Calculated properties

theta-aluminum oxide, V_Al–Ga_Al pair | HSE06 (remark: the host may rearrange around v_Al(+1)) | binding energy Eb (energy cost of separating the pair) for Ga_Al× + V_Al• ⇌ (Ga_Al-V_Al)• -0.69 eV
zinc blende indium(III) phosphide, Cd_In–C_P pair | HSE06 (remark: C_P–Cd_In can rearrange into a lower defect) | binding energy Eb (energy cost of separating the pair) for EF at midgap -0.50 eV | binding energy Eb (energy cost of separating the pair) for EF at the CBM -0.50 eV | binding energy Eb (energy cost of separating the pair) for neutral pair from neutral constituents 0.02 eV
HfSiO4 [I41/amd], B on Si's site next to Ti on Hf's site | HSE06 (remark: the host may rearrange around B_Si–Ti_Hf(+2)) | binding energy Eb (energy cost of separating the pair) for EF at the VBM 0.37 eV
4H-silicon carbide, Oᵢ–Be_Si pair | r²SCAN (remark: Be_Si–O_i can rearrange into a lower defect) | binding energy Eb (energy cost of separating the pair) for Be_Si′ + Oᵢ• ⇌ (Be_Si-Oᵢ)× 2.34 eV | binding energy Eb (energy cost of separating the pair) for Be_Si′ + Oᵢ× ⇌ (Be_Si-Oᵢ)′ 1.55 eV | binding energy Eb (energy cost of separating the pair) for Be_Si′′ + Oᵢ× ⇌ (Be_Si-Oᵢ)′′ 0.89 eV
ZB gallium(III) arsenide, S_As–Mg_Ga pair | HSE06 | binding energy Eb (energy cost of separating the pair) for EF at the VBM 0.83 eV | binding energy Eb (energy cost of separating the pair) for EF at midgap 0.83 eV | binding energy Eb (energy cost of separating the pair) for EF at the CBM 0.83 eV | binding energy Eb (energy cost of separating the pair) for neutral pair from neutral constituents 2.18 eV
α-stannous oxide, N_O–F_O pair | r²SCAN | binding energy Eb (energy cost of separating the pair) for F_O• + N_O′ ⇌ (F_O-N_O)× 0.29 eV
c-indium(III) oxide, Hᵢ–C_O pair | HSE06 | binding energy Eb (energy cost of separating the pair) for EF at the CBM 1.03 eV | binding energy Eb (energy cost of separating the pair) for neutral pair from neutral constituents 0.75 eV
CaF2 [Fm-3m], Na on Ca's site next to O on F's site | HSE06 (remark: the host may rearrange around Na_Ca–O_F(0); the host may rearrange around O_F(+1)) | binding energy Eb (energy cost of separating the pair) for Na_Ca′ + O_F• ⇌ (Na_Ca-O_F)× 0.92 eV
2H-molybdenum disulphide [#194], V_Mo–W_Mo pair | HSE06 (remark: W_Mo–v_Mo(-3) may not be converged; v_Mo(-3) may not be converged) | binding energy Eb (energy cost of separating the pair) for W_Mo× + V_Mo′′′ ⇌ (W_Mo-V_Mo)′′′ 0.09 eV
HfZrO4 [Pc], Al on Hf's site next to Ta on Hf's site, an ordered alloy | PBE0 (remark: some electrons of Al_Hf–Ta_Hf(-5) may be the host's own; Al_Hf–Ta_Hf(-5) may not be converged; some electrons of Ta_Hf(-4) may be the host's own) | binding energy Eb (energy cost of separating the pair) for Al_Hf′ + Ta_Hf′′′′ ⇌ (Al_Hf-Ta_Hf)′′′′′ -0.21 eV
monoclinic hafnia [#14], V_O–W_Hf pair | PBE0 | binding energy Eb (energy cost of separating the pair) for W_Hf•• + V_O•• ⇌ (W_Hf-V_O)•••• -0.74 eV | binding energy Eb (energy cost of separating the pair) for W_Hf• + V_O•• ⇌ (W_Hf-V_O)••• -0.18 eV | binding energy Eb (energy cost of separating the pair) for W_Hf× + V_O•• ⇌ (W_Hf-V_O)•• 0.16 eV | binding energy Eb (energy cost of separating the pair) for W_Hf× + V_O• ⇌ (W_Hf-V_O)• 0.54 eV | binding energy Eb (energy cost of separating the pair) for W_Hf× + V_O× ⇌ (W_Hf-V_O)× 0.83 eV | binding energy Eb (energy cost of separating the pair) for W_Hf′ + V_O× ⇌ (W_Hf-V_O)′ 1.08 eV
alpha-quartz SiO2 [P3221], C on Si's site next to interstitial F | HSE06 (remark: C_Si–F_i(+1) can rearrange into a lower defect; C_Si–F_i can rearrange into a lower defect; F_i(+1) can rearrange into a lower defect; F_i can rearrange into a lower defect) | binding energy Eb (energy cost of separating the pair) for C_Si× + Fᵢ• ⇌ (C_Si-Fᵢ)• 1.86 eV
α-beryllia, Hᵢ–B_Be pair | PBE0 | binding energy Eb (energy cost of separating the pair) for B_Be• + Hᵢ• ⇌ (B_Be-Hᵢ)•• -0.68 eV | binding energy Eb (energy cost of separating the pair) for B_Be• + Hᵢ′ ⇌ (B_Be-Hᵢ)× 1.31 eV | binding energy Eb (energy cost of separating the pair) for B_Be′ + Hᵢ′ ⇌ (B_Be-Hᵢ)′′ 0.96 eV
tetragonal rutile stannic oxide, V_Sn–V_O pair | r²SCAN (remark: the host may rearrange around v_O–v_Sn(+1); v_O–v_Sn can rearrange into a lower defect; the host may rearrange around v_Sn(-1); v_Sn can rearrange into a lower defect) | binding energy Eb (energy cost of separating the pair) for V_O•• + V_Sn′ ⇌ (V_O-V_Sn)• 3.04 eV
β-gallium(III) oxide [#12], N_O–F_O pair | HSE06 (remark: F_O–N_O(+4) may not be converged) | binding energy Eb (energy cost of separating the pair) for F_O• + N_O••• ⇌ (F_O-N_O)•••• -1.15 eV
cubic carbon [#227], Ge_C–B_C pair | r²SCAN | binding energy Eb (energy cost of separating the pair) for B_C′ + Ge_C× ⇌ (B_C-Ge_C)′ -0.94 eV
silicon-I, V_Si–Au_Si pair | r²SCAN | binding energy Eb (energy cost of separating the pair) for Au_Si′ + V_Si× ⇌ (Au_Si-V_Si)′ 3.66 eV
hexagonal boron nitride, V_N–B_N pair | HSE06 | binding energy Eb (energy cost of separating the pair) for EF at midgap 1.44 eV | binding energy Eb (energy cost of separating the pair) for neutral pair from neutral constituents 2.02 eV
cubic yttria, Ge_Y–Ca_Y pair | PBE0 (remark: some electrons of Ca_Y–Ge_Y(-4) may be the host's own; some electrons of Ge_Y(-3) may be the host's own) | binding energy Eb (energy cost of separating the pair) for Ca_Y′ + Ge_Y′′′ ⇌ (Ca_Y-Ge_Y)′′′′ -0.64 eV
B3 aluminum arsenide, V_As–C_As pair | HSE06 | binding energy Eb (energy cost of separating the pair) for EF at the VBM 1.18 eV | binding energy Eb (energy cost of separating the pair) for EF at midgap 0.60 eV | binding energy Eb (energy cost of separating the pair) for EF at the CBM -0.21 eV | binding energy Eb (energy cost of separating the pair) for neutral pair from neutral constituents 1.98 eV
wurtzite AlN [P63mc], Mg on Al's site next to Si on Al's site | PBE0 | binding energy Eb (energy cost of separating the pair) for Mg_Al× + Si_Al• ⇌ (Mg_Al-Si_Al)• 0.21 eV | binding energy Eb (energy cost of separating the pair) for Mg_Al′ + Si_Al• ⇌ (Mg_Al-Si_Al)× 0.67 eV
monoclinic zirconium dioxide, Mg_Zr–La_Zr pair | r²SCAN (remark: the host may rearrange around La_Zr–Mg_Zr(0)) | binding energy Eb (energy cost of separating the pair) for La_Zr× + Mg_Zr× ⇌ (La_Zr-Mg_Zr)× 1.14 eV
beta-silicon nitride, C_N–C_N pair | r²SCAN | binding energy Eb (energy cost of separating the pair) for C_N× + C_N× ⇌ (C_N-C_N)× 1.83 eV | binding energy Eb (energy cost of separating the pair) for C_N′ + C_N′ ⇌ (C_N-C_N)′′ -0.51 eV
monoclinic IGZO [#10], V_Zn–V_Zn pair, ordered alloy phase | HSE06 (remark: v_Zn–v_Zn(0) can rearrange into a lower defect; v_Zn–v_Zn can rearrange into a lower defect; the host may rearrange around v_Zn(+1); a lower state of v_Zn(+1) may be missing) | binding energy Eb (energy cost of separating the pair) for EF at the VBM -0.59 eV
rutile germania, Hᵢ–V_Ge pair | PBE0 (remark: the host may rearrange around v_Ge–H_i(0); v_Ge–H_i can rearrange into a lower defect; the host may rearrange around v_Ge(-1); v_Ge can rearrange into a lower defect) | binding energy Eb (energy cost of separating the pair) for V_Ge′ + Hᵢ• ⇌ (V_Ge-Hᵢ)× 2.39 eV
rhombohedral LAO, V_La–Mg_Al pair | PBE0 (remark: the host may rearrange around Mg_Al–v_La(0)) | binding energy Eb (energy cost of separating the pair) for Mg_Al× + V_La× ⇌ (Mg_Al-V_La)× 1.43 eV
zinc-blende ZnSe [F-43m], Al on Zn's site next to Cl on Se's site | HSE06 (remark: the host may rearrange around Al_Zn–Cl_Se(0)) | binding energy Eb (energy cost of separating the pair) for EF at the CBM 0.19 eV | binding energy Eb (energy cost of separating the pair) for neutral pair from neutral constituents 0.19 eV
wurtzite zinc(II) oxide [#186], Sn_Zn–S_O pair | HSE06 | binding energy Eb (energy cost of separating the pair) for S_O× + Sn_Zn•• ⇌ (S_O-Sn_Zn)•• 0.06 eV | binding energy Eb (energy cost of separating the pair) for S_O× + Sn_Zn• + e⁻ ⇌ (S_O-Sn_Zn)× -0.13 eV
zinc blende cadmium telluride [#216], Na_Cd–Na_Cd pair | HSE06 | binding energy Eb (energy cost of separating the pair) for Na_Cd′ + Na_Cd′ ⇌ (Na_Cd-Na_Cd)′′ -0.33 eV
gallium antimonide-I, Te_Sb–Ga_Sb pair | HSE06 | binding energy Eb (energy cost of separating the pair) for EF at midgap 0.47 eV | binding energy Eb (energy cost of separating the pair) for EF at the CBM 0.47 eV